## trigonal HfTlNaCl6 (space group P-31c)
r2SCAN+rVV10 results
zz component of the Hf electric-field-gradient tensor in its principal axis system: -1.30 ×10²¹ V/m²
Hf quadrupolar asymmetry parameter η_Q: 0.00
absolute value of eQV_zz/h at the hafnium nucleus: 106 MHz
highest Hf NQR frequency: 22.8 MHz
zz component of the Cl electric-field-gradient tensor in its principal axis system: 6.68 ×10²¹ V/m²
Cl quadrupolar asymmetry parameter η_Q: 0.28

## orthorhombic SnLa2Si2 (space group Cmmm)
r²SCAN results
zz component of the La electric-field-gradient tensor in its principal axis system: 4.85 ×10²¹ V/m²
La quadrupolar asymmetry parameter η_Q: 0.32
absolute value of eQV_zz/h at the lanthanum nucleus: 24.2 MHz
highest La NQR frequency: 5.13 MHz
zz component of the Sn electric-field-gradient tensor in its principal axis system: -23.5 ×10²¹ V/m²
Sn quadrupolar asymmetry parameter η_Q: 0.85

## rhombohedral Ir8YSr3 (space group R3m)
r²SCAN results
zz component of the Y electric-field-gradient tensor in its principal axis system: -0.17 ×10²¹ V/m²
Y quadrupolar asymmetry parameter η_Q: 0.00

## orthorhombic ZnPt3Sc3 (space group Cmcm)
r²SCAN results
zz component of the Zn electric-field-gradient tensor in its principal axis system: 11.5 ×10²¹ V/m²
Zn quadrupolar asymmetry parameter η_Q: 0.47
absolute value of eQV_zz/h at the zinc nucleus: 34.0 MHz
highest Zn NQR frequency: 9.81 MHz

## Cs2KMgF6 (space group Fm-3m)
r²SCAN results
zz component of the Cs electric-field-gradient tensor in its principal axis system: -0.126 ×10²¹ V/m²
Cs quadrupolar asymmetry parameter η_Q: 0.00
absolute value of eQV_zz/h at the cesium nucleus: 0.010 MHz
highest Cs NQR frequency: 0.002 MHz
zz component of the K electric-field-gradient tensor in its principal axis system: -0.008 ×10²¹ V/m²
K quadrupolar asymmetry parameter η_Q: 0.00

## Tutton salt K2Ni(SO4)2·6H2O
r2SCAN+U results
zz component of the K electric-field-gradient tensor in its principal axis system: 0.64 ×10²¹ V/m²
K quadrupolar asymmetry parameter η_Q: 0.72
absolute value of eQV_zz/h at the potassium nucleus: 0.929 MHz
highest K NQR frequency: 0.503 MHz
zz component of the Ni electric-field-gradient tensor in its principal axis system: -3.40 ×10²¹ V/m²
Ni quadrupolar asymmetry parameter η_Q: 0.24

## monoclinic In2BaO4 (space group P21/m)
r²SCAN results
zz component of the Ba electric-field-gradient tensor in its principal axis system: -5.58 ×10²¹ V/m²
Ba quadrupolar asymmetry parameter η_Q: 0.82
absolute value of eQV_zz/h at the barium nucleus: 31.9 MHz
highest Ba NQR frequency: 17.6 MHz

## monoclinic Bi2GaIn7 (space group C2/c)
r2SCAN+rVV10 results
zz component of the Ga electric-field-gradient tensor in its principal axis system: -1.44 ×10²¹ V/m²
Ga quadrupolar asymmetry parameter η_Q: 0.00
absolute value of eQV_zz/h at the gallium nucleus: 5.95 MHz
highest Ga NQR frequency: 2.98 MHz
zz component of the Bi electric-field-gradient tensor in its principal axis system: -14.4 ×10²¹ V/m²
Bi quadrupolar asymmetry parameter η_Q: 0.84

## rhombohedral In4YSrO8 (space group R3m)
r²SCAN results
zz component of the Sr electric-field-gradient tensor in its principal axis system: -0.99 ×10²¹ V/m²
Sr quadrupolar asymmetry parameter η_Q: 0.00
absolute value of eQV_zz/h at the strontium nucleus: 7.28 MHz
highest Sr NQR frequency: 1.21 MHz
zz component of the Y electric-field-gradient tensor in its principal axis system: -9.25 ×10²¹ V/m²
Y quadrupolar asymmetry parameter η_Q: 0.00

## SrSnVO5 (space group C2/c)
r2SCAN+U results
zz component of the Sr electric-field-gradient tensor in its principal axis system: 11.9 ×10²¹ V/m²
Sr quadrupolar asymmetry parameter η_Q: 0.27
absolute value of eQV_zz/h at the strontium nucleus: 87.6 MHz
highest Sr NQR frequency: 14.5 MHz
zz component of the Sn electric-field-gradient tensor in its principal axis system: -16.1 ×10²¹ V/m²
Sn quadrupolar asymmetry parameter η_Q: 0.24

## tetragonal AlCrRh2 (space group P4/mmm)
r²SCAN results
zz component of the Rh electric-field-gradient tensor in its principal axis system: -1.37 ×10²¹ V/m²
Rh quadrupolar asymmetry parameter η_Q: 0.66
zz component of the Cr electric-field-gradient tensor in its principal axis system: 0.28 ×10²¹ V/m²
Cr quadrupolar asymmetry parameter η_Q: 0.00
absolute value of eQV_zz/h at the chromium nucleus: 1.03 MHz
highest Cr NQR frequency: 0.516 MHz

## hexagonal Al3Pd2IrHf3 (space group P-62m)
r²SCAN results
zz component of the Hf electric-field-gradient tensor in its principal axis system: -5.19 ×10²¹ V/m²
absolute value of eQV_zz/h at the hafnium nucleus: 423 MHz
highest Hf NQR frequency: 90.4 MHz
zz component of the Pd electric-field-gradient tensor in its principal axis system: 12.2 ×10²¹ V/m²
Pd quadrupolar asymmetry parameter η_Q: 0.00

## orthorhombic PtRhYLa (space group Amm2)
r²SCAN results
zz component of the La electric-field-gradient tensor in its principal axis system: 8.80 ×10²¹ V/m²
La quadrupolar asymmetry parameter η_Q: 0.30
absolute value of eQV_zz/h at the lanthanum nucleus: 43.8 MHz
highest La NQR frequency: 9.31 MHz
zz component of the Y electric-field-gradient tensor in its principal axis system: -1.54 ×10²¹ V/m²
Y quadrupolar asymmetry parameter η_Q: 0.73

## orthorhombic CuZr4N2 (space group Cmcm)
r²SCAN results
zz component of the Cu electric-field-gradient tensor in its principal axis system: 3.98 ×10²¹ V/m²
Cu quadrupolar asymmetry parameter η_Q: 0.85
absolute value of eQV_zz/h at the copper nucleus: 21.2 MHz
highest Cu NQR frequency: 11.8 MHz
zz component of the N electric-field-gradient tensor in its principal axis system: -0.25 ×10²¹ V/m²
N quadrupolar asymmetry parameter η_Q: 0.96

## LaGdCu2O2Se2 (space group P4mm)
r²SCAN results
zz component of the O electric-field-gradient tensor in its principal axis system: -1.19 ×10²¹ V/m²
O quadrupolar asymmetry parameter η_Q: 0.09
absolute value of eQV_zz/h at the oxygen nucleus: 0.738 MHz
highest O NQR frequency: 0.221 MHz

## hexagonal Ga5RhY3 (space group P-62m)
r²SCAN results
zz component of the Y electric-field-gradient tensor in its principal axis system: -3.95 ×10²¹ V/m²
Y quadrupolar asymmetry parameter η_Q: 0.50
zz component of the Rh electric-field-gradient tensor in its principal axis system: -0.85 ×10²¹ V/m²
Rh quadrupolar asymmetry parameter η_Q: 0.00